DFT results

We ran hybrid DFT (HSE06) on hexagonal ordered ScSe0.5S0.5 [P63/mmc] and found that its lowest optical-branch frequency at the BZ center (negative for an imaginary mode) is 104.5 1/cm.